Simulation summary

Compound	Space group	Functional	Result
Y3Cu4P4O2	I4/mmm	r2SCAN	unscreened intraband plasma energy 2.88 eV; minimum unscreened plasma energy over polarizations 0.66 eV; lowest plasmon energy 1.20 eV; transparency window width above the plasmon energy 0.00 eV; total solar absorptance of an opaque surface 59 %; visible transmittance T_vis at a film thickness of 10 nm 35 %
Ta6MnRu	I4/mmm	r2SCAN	unscreened intraband plasma energy 5.65 eV; minimum unscreened plasma energy over polarizations 4.14 eV; lowest plasmon energy 22.11 eV; plasmonic FOM (−Re ε/Im ε) at 633 nm 0.00; total solar absorptance of an opaque surface 38 %; visible transmittance T_vis at a film thickness of 10 nm 19 %
YIr3B	Pm-3m	r2SCAN	unscreened intraband plasma energy 4.04 eV; lowest plasmon energy 14.10 eV; total solar absorptance of an opaque surface 50 %; visible transmittance T_vis at a film thickness of 10 nm 23 %; avg. Im ε_inter for λ from 800 to 2500 nm 19
Sn4BiSbTe2	P2/m	r²SCAN+rVV10	unscreened intraband plasma energy 6.69 eV; minimum unscreened plasma energy over polarizations 6.18 eV; lowest plasmon energy 5.15 eV; plasmonic FOM (−Re ε/Im ε) at 633 nm 0.61; total solar absorptance of an opaque surface 23 %; visible transmittance T_vis at a film thickness of 10 nm 12 %
Y4Ru3In	P4/mmm	r2SCAN	unscreened intraband plasma energy 4.47 eV; minimum unscreened plasma energy over polarizations 4.26 eV; lowest plasmon energy 11.42 eV; plasmonic FOM (−Re ε/Im ε) at 633 nm 0.20; total solar absorptance of an opaque surface 43 %; visible transmittance T_vis at a film thickness of 10 nm 35 %
Ni8As2P	Immm	r2SCAN	unscreened intraband plasma energy 2.91 eV; minimum unscreened plasma energy over polarizations 2.44 eV; lowest plasmon energy 19.55 eV; plasmonic FOM (−Re ε/Im ε) at 633 nm 0.25; total solar absorptance of an opaque surface 40 %; visible transmittance T_vis at a film thickness of 10 nm 28 %
YCo3Al2	P6/mmm	r2SCAN	unscreened intraband plasma energy 3.18 eV; minimum unscreened plasma energy over polarizations 2.05 eV; lowest plasmon energy 16.65 eV; plasmonic FOM (−Re ε/Im ε) at 633 nm 0.19; total solar absorptance of an opaque surface 40 %; visible transmittance T_vis at a film thickness of 10 nm 29 %
Ta3NbC4	Cmmm	r2SCAN	unscreened intraband plasma energy 7.42 eV; minimum unscreened plasma energy over polarizations 7.18 eV; plasmonic FOM (−Re ε/Im ε) at 633 nm 0.89; total solar absorptance of an opaque surface 32 %; visible transmittance T_vis at a film thickness of 10 nm 46 %; avg. Im ε_inter for λ from 800 to 2500 nm 16
PdAg2Au3	P21/m	r2SCAN	unscreened intraband plasma energy 6.58 eV; minimum unscreened plasma energy over polarizations 6.02 eV; plasmonic FOM (−Re ε/Im ε) at 633 nm 0.82; total solar absorptance of an opaque surface 28 %; visible transmittance T_vis at a film thickness of 10 nm 37 %; width of the photon-energy range with hyperbolic dispersion 0.00 eV
Zr2RhGa2	C2/m	r2SCAN	unscreened intraband plasma energy 3.12 eV; minimum unscreened plasma energy over polarizations 2.15 eV; lowest plasmon energy 16.34 eV; plasmonic FOM (−Re ε/Im ε) at 633 nm 0.07; total solar absorptance of an opaque surface 44 %; visible transmittance T_vis at a film thickness of 10 nm 28 %
Ca2Pt4Ga3Bi	P-4m2	r2SCAN	unscreened intraband plasma energy 3.81 eV; minimum unscreened plasma energy over polarizations 3.19 eV; lowest plasmon energy 12.82 eV; plasmonic FOM (−Re ε/Im ε) at 633 nm 0.56; total solar absorptance of an opaque surface 36 %; visible transmittance T_vis at a film thickness of 10 nm 30 %
Ba3Ga2Sn7	P2/m	r2SCAN	unscreened intraband plasma energy 3.98 eV; minimum unscreened plasma energy over polarizations 1.88 eV; lowest plasmon energy 11.28 eV; plasmonic FOM (−Re ε/Im ε) at 633 nm 0.24; total solar absorptance of an opaque surface 36 %; visible transmittance T_vis at a film thickness of 10 nm 22 %